La2 S6 Sc1 V1 [P2₁/c] by DFT (r2SCAN) -> field gradient Vzz (La) -7.39 ×10²¹ V/m², field gradient's asymmetry (La) 0.18, quadrupole coupling size (La) 36.8 MHz, highest NQR line (La) 7.86 MHz, field gradient Vzz (Sc) 1.51 ×10²¹ V/m², field gradient's asymmetry (Sc) 0.39